Calculated properties

Formula  Space group  Functional  Result
SnMgO₃  #155  PBEsol  cell volume V (hexagonal axes) 339.4 Å³; number of formula units Z 6; volume per atom 11.31 Å³
Ni₂ZrSi  #194  MACE-MPA-0 (machine-learned potential)  unit-cell volume 112.0 Å³; number of formula units Z 2
Pt₂BaSe₃  #92  r2SCAN+rVV10  volume of the unit cell (24 atoms) 641.5 Å³
MgSn5S6  C2/m  PBEsol  unit-cell volume 550.6 Å³; number of atoms in the cell 24
LaNaSe₂  #166  LDA  cell volume V (hexagonal axes, 12 atoms) 322.9 Å³
CsTmCdTe3  Cmcm  r2SCAN+rVV10  unit cell volume (24 atoms) 870.7 Å³
CuLiTeI₆  #146  r2SCAN+rVV10  cell volume V (hexagonal axes) 947.7 Å³; number of atoms in the cell 27
AlNiIrFe  #47  PBEsol  unit cell volume 49.63 Å³; number of formula units Z 1